Computed values

[PET-OMAD-S (machine-learned potential)] Cd4SSe2Te (P-4m2): lowest zone-centre optic mode frequency (negative when imaginary) = 31.95 cm-1, direction-averaged CLTE at 300 K = 4.928 ppm/K, overall Grueneisen parameter (T = 300 K) = 0.535, Cp at 300 K = 192.08 J/(mol K), 298.15 K entropy = 341.28 J/(mol K)
[r²SCAN] Y2AgSi (Fm-3m): lowest zone-centre optic mode frequency (negative when imaginary) = 94.17 cm-1, direction-averaged CLTE at 300 K = 11.79 ppm/K, overall Grueneisen parameter (T = 300 K) = 1.553, Cp at 300 K = 99.44 J/(mol K), 298.15 K entropy = 165.24 J/(mol K)
[PBEsol] WMo2Pt (P4/mmm): lowest zone-centre optic mode frequency (negative when imaginary) = 126.7 cm-1, direction-averaged CLTE at 300 K = 6.940 ppm/K, overall Grueneisen parameter (T = 300 K) = 2.355, Cp at 300 K = 98.80 J/(mol K), 298.15 K entropy = 142.56 J/(mol K)
[PBEsol] InGa2AlP4 (I-4): lowest zone-centre optic mode frequency (negative when imaginary) = 90.54 cm-1, direction-averaged CLTE at 300 K = 4.055 ppm/K, overall Grueneisen parameter (T = 300 K) = 0.579, Cp at 300 K = 174.40 J/(mol K), 298.15 K entropy = 211.36 J/(mol K)
[r²SCAN] Cu2As (Fm-3m): lowest zone-centre optic mode frequency (negative when imaginary) = 131.9 cm-1, Cp at 300 K = 74.85 J/(mol K), 298.15 K entropy = 118.35 J/(mol K)
[PET-OMAD-S (machine-learned potential)] FeCoAl2 (Fm-3m): lowest zone-centre optic mode frequency (negative when imaginary) = 245.4 cm-1, direction-averaged CLTE at 300 K = 9.542 ppm/K, overall Grueneisen parameter (T = 300 K) = 1.675, Cp at 300 K = 86.88 J/(mol K), 298.15 K entropy = 84.24 J/(mol K)
[PET-OMAD-S (machine-learned potential)] Ga5AsSb4 (I-4m2): lowest zone-centre optic mode frequency (negative when imaginary) = 44.33 cm-1, direction-averaged CLTE at 300 K = 5.504 ppm/K, overall Grueneisen parameter (T = 300 K) = 0.580, Cp at 300 K = 238.1 J/(mol K), 298.15 K entropy = 389.2 J/(mol K)
[PET-OMAD-S (machine-learned potential)] MoAs2 (C2/m), relaxed from C2/m: lowest zone-centre optic mode frequency (negative when imaginary) = 138.6 cm-1, direction-averaged CLTE at 300 K = 9.419 ppm/K, overall Grueneisen parameter (T = 300 K) = 1.727, Cp at 300 K = 70.53 J/(mol K), 298.15 K entropy = 88.05 J/(mol K)
[PBEsol] ZrHfN2 (P-6m2): lowest zone-centre optic mode frequency (negative when imaginary) = 156.6 cm-1, direction-averaged CLTE at 300 K = 5.766 ppm/K, α⊥c(300 K) = 5.386 ppm/K, linear thermal expansion coefficient parallel to the c axis at 300 K = 6.526 ppm/K, overall Grueneisen parameter (T = 300 K) = 1.713, Cp at 300 K = 78.08 J/(mol K)
[PBEsol] Y2PtAu (Fm-3m): lowest zone-centre optic mode frequency (negative when imaginary) = 43.77 cm-1, direction-averaged CLTE at 300 K = 13.93 ppm/K, overall Grueneisen parameter (T = 300 K) = 2.366, Cp at 300 K = 102.48 J/(mol K), 298.15 K entropy = 199.60 J/(mol K)
[PBEsol] TaIrCuAl (F-43m): lowest zone-centre optic mode frequency (negative when imaginary) = 101.4 cm-1, direction-averaged CLTE at 300 K = 10.42 ppm/K, overall Grueneisen parameter (T = 300 K) = 2.616, Cp at 300 K = 96.00 J/(mol K), 298.15 K entropy = 146.88 J/(mol K)
[PBEsol] W3Al (Pm-3n): lowest zone-centre optic mode frequency (negative when imaginary) = 126.0 cm-1, direction-averaged CLTE at 300 K = 5.429 ppm/K, overall Grueneisen parameter (T = 300 K) = 1.746, Cp at 300 K = 93.16 J/(mol K), 298.15 K entropy = 119.36 J/(mol K)
[r²SCAN] NbPt (P4/mmm): lowest zone-centre optic mode frequency (negative when imaginary) = 140.7 cm-1, direction-averaged CLTE at 300 K = 7.629 ppm/K, α⊥c(300 K) = 8.372 ppm/K, linear thermal expansion coefficient parallel to the c axis at 300 K = 6.144 ppm/K, overall Grueneisen parameter (T = 300 K) = 2.298, Cp at 300 K = 49.08 J/(mol K)
[r²SCAN] TiFeCoIn (F-43m): lowest zone-centre optic mode frequency (negative when imaginary) = 232.0 cm-1, direction-averaged CLTE at 300 K = 8.325 ppm/K, overall Grueneisen parameter (T = 300 K) = 1.663, Cp at 300 K = 92.84 J/(mol K), 298.15 K entropy = 107.80 J/(mol K)
[PBEsol] Ti6InBi (Pm-3): lowest zone-centre optic mode frequency (negative when imaginary) = 78.12 cm-1, direction-averaged CLTE at 300 K = 10.36 ppm/K, overall Grueneisen parameter (T = 300 K) = 1.588, Cp at 300 K = 199.68 J/(mol K), 298.15 K entropy = 270.64 J/(mol K)
[PBEsol] tetragonal ZrO2, under an applied pressure of 20 GPa: lowest zone-centre optic mode frequency (negative when imaginary) = 164.8 cm-1, direction-averaged CLTE at 300 K = 5.824 ppm/K, α⊥c(300 K) = 5.650 ppm/K, linear thermal expansion coefficient parallel to the c axis at 300 K = 6.172 ppm/K, overall Grueneisen parameter (T = 300 K) = 1.722, Cp at 300 K = 54.09 J/(mol K) [experiment: ZrO2 (P42/nmc) at ambient pressure: linear thermal expansion coefficient 8.4 10⁻⁶/K (TZP ceramic); ZrO2 (tetragonal (Y-TZP), P42/nmc) at ambient pressure: linear thermal expansion coefficient 10 10⁻⁶/K (ceramic, yttria-stabilised); ZrO2 (tetragonal, P42/nmc) at ambient pressure: linear thermal expansion coefficient 11.4 10⁻⁶/K (along c, yttria-stabilised), heat capacity 51.6 J/(mol K) (ceramic, 298 K)]
[PBEsol] W2MoCr (Fm-3m): lowest zone-centre optic mode frequency (negative when imaginary) = 169.1 cm-1, direction-averaged CLTE at 300 K = 5.038 ppm/K, overall Grueneisen parameter (T = 300 K) = 1.697, Cp at 300 K = 94.28 J/(mol K), 298.15 K entropy = 116.20 J/(mol K)
[PBEsol] PtPd (Pmmn): lowest zone-centre optic mode frequency (negative when imaginary) = 86.51 cm-1, direction-averaged CLTE at 300 K = 9.076 ppm/K, overall Grueneisen parameter (T = 300 K) = 2.377, Cp at 300 K = 51.30 J/(mol K), 298.15 K entropy = 76.16 J/(mol K)
[PET-OMAD-S (machine-learned potential)] InGaS2 (I4/mcm): lowest zone-centre optic mode frequency (negative when imaginary) = 30.73 cm-1, direction-averaged CLTE at 300 K = 14.87 ppm/K, α⊥c(300 K) = 19.91 ppm/K, linear thermal expansion coefficient parallel to the c axis at 300 K = 4.802 ppm/K, overall Grueneisen parameter (T = 300 K) = 0.945, Cp at 300 K = 93.20 J/(mol K)
[PBEsol] BePbPAs (I2_12_12_1): lowest zone-centre optic mode frequency (negative when imaginary) = 60.55 cm-1, direction-averaged CLTE at 300 K = 5.324 ppm/K, overall Grueneisen parameter (T = 300 K) = 0.630, Cp at 300 K = 86.40 J/(mol K), 298.15 K entropy = 119.20 J/(mol K)
[PBEsol] Ga2Al2N3Sb (Cmm2): lowest zone-centre optic mode frequency (negative when imaginary) = 93.91 cm-1, direction-averaged CLTE at 300 K = 7.423 ppm/K, overall Grueneisen parameter (T = 300 K) = 1.147, Cp at 300 K = 166.08 J/(mol K), 298.15 K entropy = 185.52 J/(mol K)
[PET-OMAD-S (machine-learned potential)] Mg3Ga (Pm-3m): lowest zone-centre optic mode frequency (negative when imaginary) = 127.2 cm-1, direction-averaged CLTE at 300 K = 33.07 ppm/K, overall Grueneisen parameter (T = 300 K) = 2.046, Cp at 300 K = 100.40 J/(mol K), 298.15 K entropy = 141.80 J/(mol K)
[PBEsol] GaAl3PAs3 (Pm): lowest zone-centre optic mode frequency (negative when imaginary) = 76.55 cm-1, direction-averaged CLTE at 300 K = 4.410 ppm/K, overall Grueneisen parameter (T = 300 K) = 0.603, Cp at 300 K = 176.72 J/(mol K), 298.15 K entropy = 217.12 J/(mol K)
[r²SCAN] Y3AlO (Pm-3m): lowest zone-centre optic mode frequency (negative when imaginary) = 151.6 cm-1, direction-averaged CLTE at 300 K = 11.12 ppm/K, overall Grueneisen parameter (T = 300 K) = 1.628, Cp at 300 K = 117.85 J/(mol K), 298.15 K entropy = 154.75 J/(mol K)